First-principles data

| Compound | System | Theory | κ$_L$ along a in a single 100 nm grain [W m⁻¹ K⁻¹] | Lattice thermal conductivity κ$_L$ of an individual 100 nm crystallite along the b axis [W m⁻¹ K⁻¹] | Lattice contribution to the thermal conductivity along c within one grain of size 100 nm [W m⁻¹ K⁻¹] |
|---|---|---|---|---|---|
| norbergite-type Fe$_3$BO$_6$ | at 600 K | r²SCAN+U | 2.7 | 3.2 | 3.1 |